DFT results

Calculations on La2Be2O5 [C2/c] with r2SCAN meta-GGA yield a conventional cell volume of 411.5 Å³ and a number of atoms in the cell of 36.

Calculations on BeSc2P2Te [P-6m2] with r2SCAN meta-GGA yield a unit cell volume (Z = 1) of 145.1 Å³.

With r2SCAN meta-GGA, we obtain for ErRh3Zn2 [P-3m1] a unit cell volume of 90.24 Å³ and a number of atoms in the cell of 6.

Calculations on Mg<sub>3</sub>RhSc<sub>4</sub> [P4/mmm, tetragonal] with GGA-PBEsol yield a unit-cell volume of 169.2 Å³ and a number of atoms in the cell of 8.

With r2SCAN+rVV10, we obtain for Cu<sub>4</sub>Se<sub>5</sub>W [P2/c, monoclinic] a cell volume V of 841.6 Å³, a number of formula units Z of 4 and a volume per atom of 21.04 Å³.

Calculations on rock-salt zirconium nitride with optB88-vdW yield a unit cell volume (8 atoms) of 96.91 Å³.

With r2SCAN+rVV10, we obtain for TaTe<sub>5</sub>Y<sub>2</sub> [P-1, triclinic] a volume of the conventional unit cell (64 atoms) of 2059 Å³ and a volume per atom of 32.17 Å³.

Calculations on AlMn<sub>2</sub>Ni<sub>4</sub>Si [R-3m, rhombohedral] with r2SCAN meta-GGA yield a unit cell volume (hexagonal axes, 24 atoms) of 279.8 Å³.